{"compound": "tetragonal ZnGa₂AlAs₄", "space_group": "I-42m, #121", "method": "r2SCAN", "unscreened plasma energy of free electrons [eV]": 3.58, "lowest plasmon [eV]": 15.93, "sunlight absorbed by an opaque piece [%]": 66, "daylight through a 10 nm film [%]": 78, "width of hyperbolic range [eV]": 0.00, "mean interband ε2 from 800 to 2500 nm": 6.0}
{"compound": "orthorhombic Y₅Zr₃", "space_group": "Cmmm, #65", "method": "r2SCAN", "unscreened plasma energy of free electrons [eV]": 2.90, "least unscreened plasma energy over polarisations [eV]": 2.68, "lowest plasmon [eV]": 13.75, "plasmonic quality −ε1/ε2 at 633 nm": 0.20, "sunlight absorbed by an opaque piece [%]": 38, "daylight through a 10 nm film [%]": 27}
{"compound": "rhombohedral Sc₄Zn₂InGa", "space_group": "R-3m, #166", "method": "r2SCAN", "unscreened plasma energy of free electrons [eV]": 2.90, "least unscreened plasma energy over polarisations [eV]": 2.66, "lowest plasmon [eV]": 13.34, "sunlight absorbed by an opaque piece [%]": 47, "daylight through a 10 nm film [%]": 23, "width of hyperbolic range [eV]": 0.00}
{"compound": "tetragonal Y₄Mg₃Au", "space_group": "P4/mmm, #123", "method": "r2SCAN", "unscreened plasma energy of free electrons [eV]": 3.32, "least unscreened plasma energy over polarisations [eV]": 3.16, "lowest plasmon [eV]": 11.50, "plasmonic quality −ε1/ε2 at 633 nm": 0.20, "sunlight absorbed by an opaque piece [%]": 44, "daylight through a 10 nm film [%]": 32}